First-principles data

At the PBEsol+DMFT level, VMo2TaS8 (Pmm2) shows a Sommerfeld constant of 13.33 mJ/(mol K²). According to r2SCAN, SrNiGa (P4/nmm) has an energy above the ground-state hull of 36 meV atom⁻¹, an energy of cohesion of 3.46 eV atom⁻¹, a density of states at the Fermi energy of 0.72 per eV per atom, a bare electronic specific heat coefficient γ of 5.10 mJ/(mol K²) and a calculated density of 5.17 g/cc. According to r2SCAN+rVV10, InSe3 (P1) has a lattice vibrational entropy at 50 K of 34.0 J/(mol K), a lattice vibrational entropy at 100 K of 74.8 J/(mol K), a lattice vibrational entropy at 200 K of 132.4 J/(mol K), a lattice vibrational entropy at 298 K of 169.6 J/(mol K), a lattice vibrational entropy at 600 K of 238.0 J/(mol K) and a lattice vibrational entropy at 1000 K of 288.4 J/(mol K). At the PBEsol+DMFT level, Ti6Al2O (Fm-3m) shows a Sommerfeld constant of 2.772 mJ/(mol K²). According to r2SCAN+U, FrNiAlF6 (Imma) has a lattice vibrational entropy at 50 K of 29.7 J/(mol K), a lattice vibrational entropy at 100 K of 74.7 J/(mol K), a lattice vibrational entropy at 200 K of 159.3 J/(mol K), a lattice vibrational entropy at 298 K of 226.8 J/(mol K), a lattice vibrational entropy at 600 K of 367.2 J/(mol K) and a lattice vibrational entropy at 1000 K of 477.9 J/(mol K). According to r2SCAN, Sc2CoCuC (P4/mmm) has an energy above the ground-state hull of 55 meV atom⁻¹, an energy of cohesion of 5.23 eV atom⁻¹, a density of states at the Fermi energy of 0.30 per eV per atom, a bare electronic specific heat coefficient γ of 3.55 mJ/(mol K²) and a calculated density of 5.09 g/cc. At the PBEsol+DMFT level, PtNi5 (P4/mmm) shows a Sommerfeld constant of 99.30 mJ/(mol K²). At the r2SCAN+rVV10 level, (Ta2O5)0.79(La2O3)0.14(Al2O3)0.07 glass (remark: a learned potential made the glass) shows a vibrational entropy at 300 K of 2.50 k_B per atom and a zero-point vibrational energy of 70.8 meV atom⁻¹.